Calculated properties

Compound  Space group  Case  Method  Remark  Result
ZnBa2O3  C2/c, no. 15  holes in the valence band  HSE06 + spin-orbit coupling  The holes are so heavy that they may hop rather than move in bands, which the calculation assumes  thermopower S with 1e+18 carriers/cm³ at 900 K 873 μV K⁻¹; thermopower S with 1e+19 carriers/cm³ at 900 K 674 μV K⁻¹; thermopower S with 1e+20 carriers/cm³ at 900 K 476 μV K⁻¹; thermopower S with 1e+21 carriers/cm³ at 900 K 279 μV K⁻¹
SrMg2Bi2  P-3m1  holes  r²SCAN + spin-orbit coupling  The undoped crystal's own electrons and holes change the coefficient by 10 μV/K or more up to 10¹⁸ per cm³ at 600 K and up to 10¹⁹ at 900 K, and the second set's often at heavier doping and lower temperature too. Those values hang on the gap, and on giving electrons and holes the same relaxation time. r2SCAN usually makes a gap too narrow. HSE06 gives these bands a gap of 0.50 eV  thermopower S with 1e+18 carriers/cm³ at 900 K 49 μV K⁻¹; thermopower S with 1e+19 carriers/cm³ at 900 K 313 μV K⁻¹; thermopower S with 1e+20 carriers/cm³ at 900 K 166 μV K⁻¹
SrH2Se2O6  P-1, no. 2  holes in the valence band  HSE06 + spin-orbit coupling  -  thermopower S with 1e+18 carriers/cm³ at 900 K 762 μV K⁻¹; thermopower S with 1e+19 carriers/cm³ at 900 K 563 μV K⁻¹; thermopower S with 1e+20 carriers/cm³ at 900 K 365 μV K⁻¹; thermopower S with 1e+21 carriers/cm³ at 900 K 173 μV K⁻¹
KCu3Te2  C2/m  electrons  r²SCAN + spin-orbit coupling  The undoped crystal's own electrons and holes change the coefficient by 10 μV/K or more up to 10¹⁸ per cm³ at 900 K, and the second set's often at heavier doping and lower temperature too. Those values hang on the gap, and on giving electrons and holes the same relaxation time. r2SCAN usually makes a gap too narrow. HSE06 gives these bands a gap of 1.28 eV  thermopower S with 1e+18 carriers/cm³ at 900 K -471 μV K⁻¹; thermopower S with 1e+19 carriers/cm³ at 900 K -389 μV K⁻¹; thermopower S with 1e+20 carriers/cm³ at 900 K -229 μV K⁻¹; thermopower S with 1e+21 carriers/cm³ at 900 K -87 μV K⁻¹
B8 BaO  -  n-type conduction  HSE06 + spin-orbit coupling  -  thermopower S with 1e+18 carriers/cm³ at 900 K -671 μV K⁻¹; thermopower S with 1e+19 carriers/cm³ at 900 K -474 μV K⁻¹; thermopower S with 1e+20 carriers/cm³ at 900 K -279 μV K⁻¹; thermopower S with 1e+21 carriers/cm³ at 900 K -114 μV K⁻¹
tetragonal TiPbO3  -  n-type conduction  HSE06 + spin-orbit coupling  -  thermopower S with 1e+18 carriers/cm³ at 900 K -704 μV K⁻¹; thermopower S with 1e+19 carriers/cm³ at 900 K -506 μV K⁻¹; thermopower S with 1e+20 carriers/cm³ at 900 K -308 μV K⁻¹; thermopower S with 1e+21 carriers/cm³ at 900 K -118 μV K⁻¹
Ba2MgF6  I4/mmm  holes  r²SCAN + spin-orbit coupling  The holes are so heavy that they may hop rather than move in bands, which the calculation assumes  thermopower S with 1e+18 carriers/cm³ at 900 K 886 μV K⁻¹; thermopower S with 1e+19 carriers/cm³ at 900 K 688 μV K⁻¹; thermopower S with 1e+20 carriers/cm³ at 900 K 489 μV K⁻¹; thermopower S with 1e+21 carriers/cm³ at 900 K 289 μV K⁻¹
Bi2TeS5  Cmcm  holes  HSE06 + spin-orbit coupling  -  thermopower S with 1e+18 carriers/cm³ at 900 K -214 μV K⁻¹; thermopower S with 1e+19 carriers/cm³ at 900 K 146 μV K⁻¹; thermopower S with 1e+20 carriers/cm³ at 900 K 300 μV K⁻¹; thermopower S with 1e+21 carriers/cm³ at 900 K 130 μV K⁻¹